First-principles data

r2SCAN shifted to the HSE06 gap gives CuBSeS [No. 9] a RI at 589 nm (along c) of 2.89, an index of refraction for b-polarized light (589 nm) of 2.97 and a RI (589 nm, ⊥ bc plane) of 3.02. r2SCAN shifted to the HSE06 gap gives Rb3Ag2CaF9 [No. 164] an index of refraction at 589 nm for light polarized perpendicular to the c-axis of 0.65 and a RI at 589 nm (along c) of 1.87. r2SCAN+rVV10 shifted to the HSE06 gap gives K4NdDy3Te8 [R-3m] an index of refraction at 589 nm for light polarized perpendicular to the c-axis of 2.94 and a RI at 589 nm (along c) of 2.60. r2SCAN+rVV10 shifted to the HSE06 gap gives SrSn2Se4 [No. 23] a refractive index along the a axis at 589 nm of 5.86, an index of refraction for b-polarized light (589 nm) of 3.91 and a RI at 589 nm (along c) of 3.68. r2SCAN+U shifted to the HSE06 gap gives Ce3AmZr4O14 [No. 166] an index of refraction at 589 nm for light polarized perpendicular to the c-axis of 2.07 and a RI at 589 nm (along c) of 2.13. r2SCAN shifted to the HSE06 gap predicts that InSbO4 [No. 14] has an index of refraction at 29° to the a-axis for a wavelength of 589 nm of 2.01, a principal index of refraction at λ = 589 nm with vibration direction 18° from c of 2.01 and an index of refraction for b-polarized light (589 nm) of 2.03. r2SCAN shifted to the HSE06 gap predicts that KCu2(SO4)2(OH)2 [No. 12] has a principal index of refraction at λ = 589 nm with vibration direction 22° from c of 1.78, an index of refraction at 48° to the a-axis for a wavelength of 589 nm of 2.20 and a refractive index at 589 nm for light polarized at 14° to b of 2.70. r2SCAN+rVV10 shifted to the HSE06 gap predicts that C10H8AgClN2 [C2/c] has an index of refraction for b-polarized light (589 nm) of 1.73, a principal index of refraction at λ = 589 nm with vibration direction 5° from c of 1.98 and a refractive index nearly perpendicular to (100) at a wavelength of 589 nm of 2.22. r2SCAN shifted to the HSE06 gap gives Zr(Se2O5)(SeO4) [Cc] a principal index of refraction at λ = 589 nm with vibration direction 4° from c of 1.84, a refractive index nearly perpendicular to (100) at a wavelength of 589 nm of 1.89 and an index of refraction for b-polarized light (589 nm) of 1.89. r2SCAN+rVV10 shifted to the HSE06 gap gives (HCl)(Cl2) [No. 2] an index of refraction at 589 nm for light polarized perpendicular to the ab-plane of 1.54, an index of refraction at 39° to the a-axis for a wavelength of 589 nm of 1.64 and a refractive index at 589 nm for light polarized at 34° to b of 2.19. r2SCAN shifted to the HSE06 gap predicts that AcScWO6 [No. 163] has an index of refraction at 589 nm for light polarized perpendicular to the c-axis of 2.11 and a RI at 589 nm (along c) of 2.07. r2SCAN+rVV10 shifted to the HSE06 gap predicts that K4InI5 [No. 139] has an index of refraction at 589 nm for light polarized perpendicular to the c-axis of 2.09 and a RI at 589 nm (along c) of 1.96. r2SCAN shifted to the HSE06 gap gives Li2InRhO4 [No. 10] a RI (589 nm, ⊥ bc plane) of 2.08, a RI at 589 nm (along c) of 2.19 and an index of refraction for b-polarized light (589 nm) of 2.28. r2SCAN shifted to the HSE06 gap gives Hf2Ru3Sb2 [No. 160] an index of refraction at 589 nm for light polarized perpendicular to the c-axis of 5.19 and a RI at 589 nm (along c) of 4.96. r2SCAN+rVV10 shifted to the HSE06 gap predicts that BaMnSe2 [No. 14] has an index of refraction at 38° to the a-axis for a wavelength of 589 nm of 2.43, a principal index of refraction at λ = 589 nm with vibration direction 30° from c of 2.45 and an index of refraction for b-polarized light (589 nm) of 2.51. r2SCAN+rVV10 shifted to the HSE06 gap gives In2ThBr6 [No. 15] a principal index of refraction at λ = 589 nm with vibration direction 28° from c of 2.30, an index of refraction at 25° to the a-axis for a wavelength of 589 nm of 2.35 and an index of refraction for b-polarized light (589 nm) of 2.35.